Calculated properties

With r²SCAN, we obtain for Y4N3 in I4/mmm a cell volume (14 atoms) of 237.6 Å³. With r²SCAN, we obtain for Bi$_3$TaO$_7$ in No. 20 a cell volume V (Z = 4) of 655.2 Å³ and a volume per atom of 14.89 Å³. With r²SCAN+U+rVV10, we obtain for WMoBr$_6$ in No. 162 a volume of the unit cell of 238.1 Å³ and a number of formula units Z of 1. Calculations on rock-salt HfC in Fm-3m with r²SCAN yield a unit cell volume (8 atoms) of 99.92 Å³. Calculations on thallium vanadium sulfide in No. 217 with r²SCAN+rVV10 yield a volume of the conventional unit cell (Z = 2) of 422.2 Å³. Calculations on Cu$_5$Al in No. 10 with EAM (force field) yield a unit cell volume (Z = 1) of 72.61 Å³ and a volume per atom of 12.10 Å³. Calculations on Y$_3$LuNi$_{16}$Cd$_4$ in No. 215 with r²SCAN yield a cell volume V (Z = 1) of 336.8 Å³ and a volume per atom of 14.03 Å³. Calculations on Li2Ti2VN5 in Ama2 with r²SCAN yield a unit cell volume (40 atoms) of 385.2 Å³. Calculations on Ti$_2$VPbSnC$_2$ in No. 156 with r²SCAN yield a volume of the conventional unit cell (7 atoms) of 108.6 Å³. With rev-vdW-DF2, we obtain for Al$_2$B$_3$N$_3$P$_2$ in No. 160 a unit cell volume (hexagonal axes) of 308.2 Å³ and a number of atoms in the cell of 30. Calculations on NaSbTe$_2$ in No. 12 with GGA-PBEsol yield a unit-cell volume of 246.8 Å³ and a number of formula units Z of 2. Calculations on Cd$_2$Hg$_2$S$_3$Te in No. 6 with Stillinger-Weber (force field) yield a unit cell volume of 215.4 Å³, a number of formula units Z of 1 and a volume per atom of 26.93 Å³.